Calculated properties

1. Ta4CoSi (I422): DFT (r2SCAN) unit-cell volume 188.4 Å³, number of atoms in the cell 12
2. GaZnNi (No. 74): hybrid DFT (HSE06) unit-cell volume 180.2 Å³, number of formula units Z 4
3. Ge2Te5 (C2/m): PET-OMat-S (machine-learned potential) unit-cell volume (Z = 2) 471.0 Å³
4. HgYCsF6 (No. 47): DFT (r2SCAN) unit-cell volume 201.7 Å³, number of formula units Z 1, volume per atom 22.41 Å³
5. CsMgPt5Bi2 (P4/mmm): r²SCAN+rVV10 unit-cell volume 205.4 Å³, number of atoms in the cell 9
6. simple cubic Sb: DFT (PBE) unit-cell volume (1 atom) 30.25 Å³, volume per atom 30.25 Å³
7. Ga6Ni3Co2 (No. 123): DFT (r2SCAN) unit-cell volume 139.3 Å³, number of atoms in the cell 11
8. AuSrO2 (No. 166): DFT (LDA) unit-cell volume (hexagonal axes, 12 atoms) 224.4 Å³
9. FeB-type TiSi (Pnma): DFT (PBEsol) unit-cell volume (8 atoms) 116.0 Å³
10. In2Zn2Se3S (No. 123): PET-OMat-S (machine-learned potential) unit-cell volume 175.4 Å³, number of formula units Z 1, volume per atom 21.93 Å³
11. LaB4 (No. 127): AM05 unit-cell volume 218.6 Å³, number of formula units Z 4
12. AlZn2SbSe2 (No. 31): r²SCAN+rVV10 unit-cell volume (12 atoms) 294.8 Å³
13. CoAsO4 (No. 12): r²SCAN+D3(BJ) unit-cell volume (12 atoms) 123.5 Å³, volume per atom 10.29 Å³
14. Hf2Sn2S7Te (Cm): r²SCAN+D3(BJ) unit-cell volume 579.0 Å³, number of atoms in the cell 24, volume per atom 24.12 Å³
15. MnNa3CAsO7 (No. 11): PET-OMat-S (machine-learned potential) unit-cell volume 342.2 Å³, number of formula units Z 2, volume per atom 13.16 Å³
16. ZrInAg3Te4 (No. 215): r²SCAN+rVV10 unit-cell volume (Z = 1) 305.1 Å³
17. Rh2VNb (No. 123): DFT (r2SCAN) unit-cell volume (4 atoms) 58.92 Å³, volume per atom 14.73 Å³
18. ordered SrS0.8Se0.2 (No. 12): MACE-MPA-0 (machine-learned potential) unit-cell volume 570.5 Å³, number of atoms in the cell 20
19. Sn6NiMgSr2 (No. 164): DFT (r2SCAN) unit-cell volume 268.1 Å³, number of atoms in the cell 10
20. HfMoSn4 (F222): DFT (r2SCAN) unit-cell volume 1083 Å³, number of formula units Z 8
21. Sr2WO5 (Pnma): hybrid DFT (HSE06) unit-cell volume (32 atoms) 439.0 Å³
22. BiSn4In7 (No. 12): DFT (r2SCAN) unit-cell volume (24 atoms) 660.5 Å³
23. CrNiSe4 (No. 12): r²SCAN+rVV10 unit-cell volume 234.5 Å³, number of formula units Z 2
24. CrK2O4 (No. 62): DFT (r2SCAN) unit-cell volume 462.6 Å³, number of formula units Z 4